First-principles data

We ran HSE on TaWCo$_3$Cu in R3m and found that its conventional cell volume (hexagonal axes) is 236.5 Å³ and its number of atoms in the cell is 18.

When Np in Pnma is calculated with GGA-PBEsol, the conventional cell volume (8 atoms) is 141.0 Å³ and the volume per atom is 17.63 Å³.

We ran LDA on Mg$_2$Hg$_3$SSe$_4$ in R3m and found that its conventional cell volume (hexagonal axes) is 807.6 Å³, its number of formula units Z is 3 and its volume per atom is 26.92 Å³.

When chalcopyrite zinc silicon phosphide in I-42d is calculated with GGA-PBEsol, the conventional cell volume (Z = 4) is 299.7 Å³.

We ran Stillinger-Weber (force field) on Zn3STe2 in P3m1 and found that its conventional cell volume (12 atoms) is 305.9 Å³.

We ran GGA-PBEsol on Cu$_2$CoSiSe$_4$ in Fmm2 and found that its conventional cell volume is 639.1 Å³ and its number of atoms in the cell is 32.

We ran optB88-vdW on ReVS3Te in No. 31 and found that its conventional cell volume is 236.6 Å³, its number of atoms in the cell is 12 and its volume per atom is 19.72 Å³.

When BaCu2O2 in I41/amd is calculated with SevenNet-l3i5 (machine-learned potential), the conventional cell volume (20 atoms) is 340.5 Å³.

We ran r²SCAN on LiCaFeF$_6$ in P1 and found that its conventional cell volume is 115.6 Å³ and its number of atoms in the cell is 9.

When Pb$_2$ZnO$_2$Cl$_2$ in C2/m is calculated with rVV10, the conventional cell volume is 288.2 Å³ and the number of formula units Z is 2.

We ran r²SCAN+SOC on Sn$_4$Te$_3$Se in Pm-3m and found that its conventional cell volume is 248.1 Å³, its number of formula units Z is 1 and its volume per atom is 31.02 Å³.

When Fe6Pd in R-3 is calculated with r²SCAN, the conventional cell volume (hexagonal axes) is 260.2 Å³ and the number of formula units Z is 3.

We ran r²SCAN on PtAu$_5$ in C2/m and found that its conventional cell volume (Z = 2) is 205.7 Å³ and its volume per atom is 17.15 Å³.

When Sc$_3$GeTe$_2$ in C2/c is calculated with PET-OMat-S (machine-learned potential), the conventional cell volume (24 atoms) is 580.6 Å³.

We ran r²SCAN on RhSc3S6 in R-3 and found that its conventional cell volume (hexagonal axes) is 593.8 Å³ and its number of atoms in the cell is 30.

We ran LDA on C15 TaCo$_2$ and found that its conventional cell volume is 285.1 Å³, its number of formula units Z is 8 and its volume per atom is 11.88 Å³.

When CuZnGe in F-43m is calculated with AM05, the conventional cell volume (Z = 4) is 185.2 Å³.

We ran r²SCAN on rock-salt YSe in Fm-3m and found that its conventional cell volume (8 atoms) is 190.7 Å³.

When In$_2$Sn$_5$ in R-3m is calculated with r²SCAN, the conventional cell volume (hexagonal axes, 21 atoms) is 573.0 Å³.

When NbTa7Mo in Imm2 is calculated with r²SCAN, the conventional cell volume (Z = 2) is 319.0 Å³.

We ran optB86b-vdW on PdPb2 in I4/mcm and found that its conventional cell volume (12 atoms) is 281.5 Å³ and its volume per atom is 23.46 Å³.

When α-quartz germania in P3$_1$21 is calculated with rigid-ion Morse (force field), the conventional cell volume is 149.6 Å³, the number of atoms in the cell is 9 and the volume per atom is 16.62 Å³.

When MoNbO$_4$ in Cmmm is calculated with PBEsol+U, the conventional cell volume is 136.1 Å³, the number of atoms in the cell is 12 and the volume per atom is 11.34 Å³.

We ran r²SCAN on Lu$_5$Pd$_4$Zr$_{10}$N$_{20}$ in C2/m and found that its conventional cell volume (78 atoms) is 1081 Å³ and its volume per atom is 13.86 Å³.